DFT results

B2 Mo2 Os1 [Pnnm] | DFT-r2SCAN | unit cell volume (20 atoms): 221.8 Å³
Co2 Mn3 Y1 [Cmmm] | DFT-r2SCAN | unit cell volume (12 atoms): 185.5 Å³ | volume per atom: 15.46 Å³
Cu1 K3 Sn4 [Pmmn] | DFT-HSE06 | unit cell volume (16 atoms): 579.4 Å³
Y2Ir4InGe3 [P-4m2] | HSEsol | unit cell volume: 179.1 Å³ | number of atoms in the cell: 10
Cd1 In5 Y6 [Cmmm] | DFT-r2SCAN | unit cell volume: 633.2 Å³ | number of formula units Z: 2
Ge2 Se1 Sn1 Te2 [Cm] | SevenNet-0 (machine-learned potential) | unit cell volume: 345.4 Å³ | number of atoms in the cell: 12
Cl2 Hg3 Te2 [I2₁3] | DFT-PBEsol | unit cell volume: 812.5 Å³ | number of atoms in the cell: 28 | volume per atom: 29.02 Å³
Ge4 Ir3 Pd1 Sr2 [P4̄m2] | DFT-r2SCAN | unit cell volume (10 atoms): 190.4 Å³
Bi3 O11 Ti3 [Pn3̄] | DFT-PBEsol | unit cell volume (Z = 4): 790.2 Å³
Re5 Ta1 Te8 [P1] | r2SCAN+rVV10 | unit cell volume (Z = 1): 354.6 Å³
TaAlF5 [C2/m] | DFT-PBEsol (remark: doubtful: it relaxed to a cell whose proportions differ from the given one's by over 8%) | unit cell volume (Z = 2): 169.9 Å³ | volume per atom: 12.14 Å³
Fe1 Ga2 Ge1 O6 [C2/c] | r2SCAN+U | unit cell volume (Z = 4): 427.2 Å³
Br1 Cl1 F1 Ge1 H3 [Pnma] | PET-MAD-S 1.6+D3(BJ) (machine-learned potential) | unit cell volume: 569.6 Å³ | number of atoms in the cell: 28 | volume per atom: 20.34 Å³
TiNb2AlC2 [P63/mmc] | DFT-PBEsol | unit cell volume (12 atoms): 153.8 Å³
B1 Ge1 Li1 O4 [I4̄] | DFT-HSE06 | unit cell volume: 140.1 Å³ | number of atoms in the cell: 14 | volume per atom: 10.01 Å³
zirconium diselenide [P4₂/nmc] | PET-OMat-S (machine-learned potential) | unit cell volume (6 atoms): 147.4 Å³
Au1 Sb1 Te1 [C2/c] | DFT-r2SCAN | unit cell volume (24 atoms): 681.5 Å³
Au1 Cu4 Hf1 [F4̄3m] | OFR2 | unit cell volume (24 atoms): 321.7 Å³
Cu4 In2 La1 [I4/mmm] | DFT-PBEsol | unit cell volume: 242.6 Å³ | number of atoms in the cell: 14
O4 Sn1 Te1 [Cmcm] | r2SCAN+rVV10 | unit cell volume (Z = 4): 318.0 Å³ | volume per atom: 13.25 Å³
TbAg(C₂O₄)(SO₄)·H₂O [C2/m] | r2SCAN+rVV10 | unit cell volume (64 atoms): 752.6 Å³ | volume per atom: 11.76 Å³
La1 N1 Sn1 Y2 [P4/mmm] | DFT-r2SCAN | unit cell volume (5 atoms): 118.6 Å³
C4 Cu2 K1 Rb1 [P4̄m2] | rSCAN | unit cell volume: 188.3 Å³ | number of formula units Z: 1 | volume per atom: 23.54 Å³
Ag2 Sc6 Ti1 V3 [I4mm] | DFT-r2SCAN (remark: not the ground state; doubtful) | unit cell volume: 478.1 Å³ | number of atoms in the cell: 24 | volume per atom: 19.92 Å³
Cd1 I6 Ti1 [R3] | r2SCAN+D4 | unit cell volume (hexagonal axes, 24 atoms): 913.0 Å³
Sc4CoSb [C2/c] | DFT-r2SCAN | unit cell volume (24 atoms): 522.7 Å³ | volume per atom: 21.78 Å³
Fe1 Hf2 Os1 [Fm3̄m] | DFT-r2SCAN | unit cell volume (Z = 4): 262.6 Å³
IrNiCu4Ag [Cm] | HISS | unit cell volume: 179.7 Å³ | number of formula units Z: 2 | volume per atom: 12.84 Å³
copper aluminum sulfide [P6₃/mmc] | DFT-r2SCAN | unit cell volume: 147.6 Å³ | number of atoms in the cell: 8
Na2Zn2PAs [P-6m2] | DFT-PBEsol | unit cell volume: 123.5 Å³ | number of formula units Z: 1
Br6 Co1 Zr1 [R3] | r2SCAN+U | unit cell volume (hexagonal axes): 746.4 Å³ | number of atoms in the cell: 24 | volume per atom: 31.10 Å³
Au4 Ga1 In2 La2 Zn1 [C222] | DFT-PBEsol | unit cell volume (Z = 2): 439.3 Å³